First-principles data

r²SCAN run on SrCu₂O₂ (I4₁/amd), -2% uniaxial strain along [001] finished: volume = 15 Å³/atom
r²SCAN+rVV10 run on AlGeS (R-3m), at 600 K finished: lattice thermal conductivity = 10 W/(m K), isotopically pure lattice thermal conductivity = 11 W/(m K), lattice thermal conductivity in 100 nm grains = 6.5 W/(m K), lattice thermal diffusivity = 5.8 mm²/s, isochoric heat capacity = 1.81 MJ/(m³ K), heat capacity weighted anharmonic linewidth percent of frequency = 1.5
r²SCAN + SOC run on AgZn₃InS₅ (P1), hole-type charge carriers finished: highest power factor over relaxation time (300 K) = 6.9 ×10¹⁰ W/(m K² s), highest power factor over relaxation time (600 K) = 17 ×10¹⁰ W/(m K² s), highest power factor over relaxation time (900 K) = 22 ×10¹⁰ W/(m K² s)
r²SCAN+U shifted to the HSE06 gap run on Cs₂LiCrO₄ (Cc) finished: calculated onset above band gap = 0.02 eV, onset of direct absorption at 10 per μm = 4.98 eV, direct absorption at 589 nm = 0.00 per μm, efficiency of an ideal solar cell 0.5 μm thick by direct absorption = 5.8 %
r²SCAN shifted to the HSE06 gap run on CsHf₂(AsO₄)₃ (R3̄c) finished: refractive index at 589 nm (across c) = 1.72, refractive index at 589 nm (along c) = 1.75
r²SCAN run on CaZnAs₂ (P4/nmm) finished: volume = 21 Å³/atom
r²SCAN run on ordered LaNiIn₀.₅Al₀.₅ (Cm) finished: electrons per atom (filled shells, In 5s) = 1.1, band centre from the Fermi level (filled shells, In 5s) = -5.92 eV, electrons per atom (filled shells, In 5p) = 2.2, band centre from the Fermi level (filled shells, In 5p) = -2.12 eV, electrons per atom (filled shells, Al 3p) = 2.2, band centre from the Fermi level (filled shells, Al 3p) = -2.28 eV
HSE06 run on ordered Ba₀.₂₅Sr₀.₂₅Ca₀.₅Te (101̄) surface (P2/m), Te-terminated, with SrCa beneath, from the bulk band edges finished: surface ionization energy = 5.0 eV